Calculated properties

## SnGe$_3$S$_4$ (space group Pmmm)
MACE-MPA-0 (machine-learned potential) results
unit-cell volume: 171.9 Å³
number of atoms in the cell: 8

## Al$_4$AsN$_3$ (space group Cm)
r2SCAN+D4 results
unit-cell volume (Z = 2): 206.0 Å³

## Zn$_3$CdO$_4$ (space group Pmn2$_1$)
r2SCAN+rVV10 results
unit-cell volume (16 atoms): 202.6 Å³

## Ba2Cd2As2O (space group I4/mmm)
PBEsol results
unit-cell volume: 351.5 Å³
number of atoms in the cell: 14

## AlB2-type ZrB2 (space group P6/mmm)
r²SCAN results
unit-cell volume (Z = 1): 30.85 Å³

## SnZn$_2$Cu$_4$GeSe$_8$ (space group C2)
vdW-DF2 results
unit-cell volume: 823.6 Å³
number of formula units Z: 2
volume per atom: 25.74 Å³

## Ga2BiBr (space group P-6m2)
optB88-vdW results
unit-cell volume: 257.1 Å³
number of formula units Z: 2
volume per atom: 32.14 Å³

## ZnSiO3 (space group R3c)
r²SCAN results
unit-cell volume (hexagonal axes): 252.0 Å³
number of formula units Z: 6
volume per atom: 8.399 Å³